At the DFT (r2SCAN) level, cubic F<sub>6</sub>YZn in #225 shows a ⟨μ<sub>spin</sub>(Zn)⟩ including induced moments of 1 μB.
At the DFT (r2SCAN) level, monoclinic BaCl<sub>8</sub>Fe<sub>2</sub>Tl in #12 shows a ⟨μ<sub>spin</sub>(Fe)⟩ including induced moments of 4.49 μB.
At the r2SCAN+U level, FeW(PO4)2 in P21/m shows a ⟨μ<sub>spin</sub>(Fe)⟩ including induced moments of 4 μB and a ⟨μ<sub>spin</sub>(W)⟩ including induced moments of 2 μB.
According to DFT (r2SCAN), monoclinic CrCuSe<sub>3</sub>Sr in #11 has a ⟨μ<sub>spin</sub>(Cr)⟩ including induced moments of 3 μB.
According to DFT (r2SCAN), monoclinic Mn<sub>2</sub>P<sub>2</sub>S<sub>7</sub> in #5 has a ⟨μ<sub>spin</sub>(Mn)⟩ including induced moments of 4.94 μB.
According to DFT (r2SCAN), Y2MnN3 in Immm has a ⟨μ<sub>spin</sub>(Mn)⟩ including induced moments of 3.63 μB.
At the DFT (r2SCAN) level, CuAs2O4 in P42/mbc shows a ⟨μ<sub>spin</sub>(Cu)⟩ including induced moments of 1 μB.
According to r2SCAN+U, monoclinic EuKPSe<sub>4</sub> in #11 has a ⟨μ<sub>spin</sub>(Eu)⟩ including induced moments of 6.97 μB.